Q: What does r2SCAN shifted to the HSE06 gap give for CaMg2SbN (P4/mmm, no. 123)?
A: The calculated onset above band gap is 0.02 eV, the onset of direct absorption at 10 per μm is 1.53 eV, the direct absorption at 589 nm is 14 per μm and the efficiency of an ideal solar cell 0.5 μm thick by direct absorption is 22.1 %.

Q: What does PET-MAD-S 1.6 (machine-learned potential) give for Ag5Si (Amm2)?
A: The bulk modulus is 92 GPa.

Q: What does r2SCAN meta-GGA give for 19H-SiC (P3m1)?
A: The largest longitudinal e is 0.08 C/m², the largest longitudinal d is 0.2 pC/N, the largest shear d is 0.2 pC/N, the size of hydrostatic d is 0.1 pC/N, the largest longitudinal g is 1.7 mV m/N and the largest thickness coupling k2 is 0.0 %.

Q: What does r2SCAN meta-GGA give for ScHfGe2 (Amm2, no. 38)?
A: The bulk modulus is 116 GPa.

Q: What does rVV10 give for Sn4GeS4Se6 (P3m1, no. 156)?
A: The shear modulus (Hill average) is 16.90 GPa, the Young's modulus (Hill average) is 43.86 GPa, the elastic constant C11 is 97.17 GPa, the elastic constant C12 is 33.93 GPa, the elastic constant C13 is 20.22 GPa and the elastic constant C33 is 33.28 GPa.

Q: What does r2SCAN meta-GGA give for YCo4 (I4/mmm)?
A: The states at the Fermi level is 0.66 per eV per atom.

Task: estimate the r2SCAN+rVV10 result for Sr4Ag3Bi8 (P-4m2, no. 115).
Answer: interband ε2 (3 eV) 7.4 and interband ε2 (5 eV) 6.5

Task: estimate the r2SCAN+U result for Bi2CoAlO6 (R3, no. 146).
Answer: energy above hull 89 meV/atom, density 9.01 g/cm³ and formation energy with spin-orbit coupling -1.674 eV/atom

Q: What does HSE06 + spin-orbit coupling give for the interface of GaAs with AlAs1−xPx (x = 0.0625), pseudomorphic on GaAs(001)?
A: The electron barrier from the first layer into the second is 0.066 eV, the hole barrier from the first layer into the second is 0.617 eV, the calculated first layer's gap is 1.304 eV and the calculated second layer's gap is 1.987 eV.

Q: What does PET-OMat-S (machine-learned potential) give for PtAl5 (P-3m1, no. 164)?
A: The elastic constant C44 is 29.10 GPa, the Poisson's ratio (Hill average) is 0.397, the longitudinal speed of sound in a polycrystal is 4.572 km/s, the transverse speed of sound in a polycrystal is 1.890 km/s and the elastic Debye temperature is 252.0 K.

Q: What does r2SCAN+rVV10 with HSE06 band edges give for a BaMg2Bi2(0001)/AlP(111)A heterostructure?
A: The valence offset (film less substrate) is 1.36 eV and the conduction offset (film less substrate) is -0.33 eV.

Q: What does r2SCAN meta-GGA give for FeMo3S4 (P-1, no. 2)?
A: The elastic constant (C24) is 9.3 GPa, the elastic constant (C25) is 10.5 GPa, the elastic constant (C26) is -2.1 GPa, the elastic constant (C34) is -4.3 GPa, the elastic constant (C35) is 25.5 GPa and the elastic constant (C36) is -3.1 GPa.